## Cu3Au-type Ni₃In, platinum substituting for nickel, 1/24 substitution
DFT-PBEsol results
density of states within about 0.4 eV of the Fermi level: 1.127 states/eV per atom
spin polarisation near the Fermi level: -27.53 %
net spin moment of the cell: 5.559 μB
largest spin moment on one atom: 0.271 μB

## BaIrB (No. 129)
r2SCAN+rVV10 results
elastic constant (C11): 177 GPa
elastic constant (C12): 58.7 GPa
elastic constant (C13): 11.3 GPa
elastic constant (C33): 50.7 GPa
elastic constant (C44): 6.2 GPa
elastic constant (C66): 88.3 GPa

## amorphous Sb36Ge10Te54
r2SCAN+rVV10 results
remark: a learned potential made the glass
harmonic heat capacity (100 K): 0.173 J/(g K)
harmonic heat capacity (150 K): 0.191 J/(g K)
harmonic heat capacity (200 K): 0.198 J/(g K)
harmonic heat capacity (250 K): 0.201 J/(g K)
harmonic heat capacity (300 K): 0.203 J/(g K)
harmonic heat capacity (400 K): 0.205 J/(g K)

## YPt3Sn (I4mm)
DFT-r2SCAN results
field gradient Vzz (Y): 9.54 ×10²¹ V/m²
field gradient's asymmetry (Y): 0.00
field gradient Vzz (Sn): -17.8 ×10²¹ V/m²
field gradient's asymmetry (Sn): 0.00

## LiTlNbF6 (P-31c)
DFT-HSE06 results
calculated least direct gap: 2.40 eV

## film of GaAs(111)A (F4̄3m) on InSe(0001) (P6₃/mmc), lattice match 2
r2SCAN+rVV10 with HSE06 band edges results
valence offset (film less substrate): 1.31 eV
conduction offset (film less substrate): 1.50 eV

## Mg₃Nb₂O₈ (No. 12)
DFT-PBEsol results
volume: 11.8 Å³ per atom

## Ca2PaN3 (Immm)
DFT-HSE06 results
calculated least direct gap: 2.38 eV
calculated band gap with spin-orbit coupling: 2.15 eV
calculated least direct gap with spin-orbit coupling: 2.15 eV

## PtSi₂ (No. 58)
DFT-r2SCAN results
phonon-limited resistivity at 300 K: 27.0 μΩ cm

## strontium pentafluoroaluminate (No. 14), strontium self-interstitial
r2SCAN with HSE06 band edges results
remark: further charges may be stable
zero phonon line (hole capture at charge +1): 8.39 eV
relaxation energy (hole capture at charge +1): 1.11 eV
mean phonon energy (hole capture at charge +1): 52 meV
lower bound on the Huang Rhys factor (hole capture at charge +1): 21.5
emission peak if radiative (hole capture at charge +1): 7.28 eV

## C₁₃H₂₃BrO (No. 4)
r2SCAN+rVV10 results
electron density of states mass: 7.4 m_e
effective density of conduction states at 300 K: 5.1e+20 per cm³
distance to the next conduction band: 0.00 eV
hole mass: 30 m_e
hole density of states mass: 16 m_e
effective density of valence states at 300 K: 1.6e+21 per cm³

## Lu₅Pb₃Ge (No. 12), (0 1 0) facet
DFT-r2SCAN results
work function: 4.75 eV

## Mn₂AuGa (No. 123)
DFT-r2SCAN results
states at the Fermi level per eV per atom of its element (Mn 3d): 0.38
states at the Fermi level per eV per atom of its element (Au 5d): 0.079
states at the Fermi level per eV per atom of its element (Ga 4s): 0.067
states at the Fermi level per eV per atom of its element (Ga 4p): 0.32

## YCu₅(0001) (P6/mmm)/GeTe(111) (Fm3̄m) stack
r2SCAN+rVV10 results
remark: this method failed a lab check: work of separation
work of separation: 1.86 J/m²

## YTiNi2 (P4/mmm)
DFT-r2SCAN results
volume: 16.0 Å³ per atom

## Ti₂Pd₂Ag₂InAl (No. 115)
DFT-r2SCAN results
mean Bader basin volume (Ti): 10.8 Å³
mean Bader basin volume (Pd): 21.7 Å³
mean Bader basin volume (Ag): 19.5 Å³
mean Bader basin volume (In): 18.4 Å³
mean Bader basin volume (Al): 8.9 Å³

## CeCu₂Si₂ (No. 139)
DFT-PBE results
bulk modulus: 114 GPa
observed: bulk modulus 110 GPa

## Nd₂TeO₆ (No. 19)
DFT-r2SCAN results
mean Bader basin volume (Nd): 16.8 Å³
mean Bader basin volume (Te): 8.5 Å³
mean Bader basin volume (O): 14.7 Å³

## Fr2CaCl4 (I4/mmm)
r2SCAN+rVV10 results
electron effective mass: 0.40 electron masses

## Y₂IrCu₃Ga₄ (No. 115)
DFT-r2SCAN results
reflectance (450 nm): 48 %
reflectance (550 nm): 57 %
reflectance (633 nm): 62 %
reflectance (650 nm): 64 %

## olivine-type Mg₂SiS₄ (No. 62), silicon self-interstitial
r2SCAN with HSE06 band edges results
zero phonon line (electron capture at charge +1): 2.14 eV
relaxation energy (electron capture at charge +1): 0.58 eV
mean phonon energy (electron capture at charge +1): 41 meV
lower bound on the Huang Rhys factor (electron capture at charge +1): 14.4
classical barrier to nonradiative capture (electron capture at charge +1): 1.05 eV
emission peak if radiative (electron capture at charge +1): 1.56 eV

## Zr₃Ru₂RhGa₃ (No. 189)
DFT-r2SCAN results
elastic constant (C11): 244 GPa
elastic constant (C12): 125 GPa
elastic constant (C13): 146 GPa
elastic constant (C33): 174 GPa
elastic constant (C44): 73.0 GPa

## Sr₂Ru₃O₁₀(110) (C2/m)/Ba₃P₄(100) (Fdd2) interface
r2SCAN+rVV10 with HSE06 band edges results
remark: this method failed a lab check: a barrier's change between two metals on one substrate
electron barrier: 0.73 eV
hole barrier: 0.34 eV

## PdGeS₃ (No. 12), hydrogen in an interstitial position, growth conditions giving the lowest defect formation energy
r2SCAN+rVV10 with HSE06 band edges results
formation energy with Fermi level in mid gap: 1.08 eV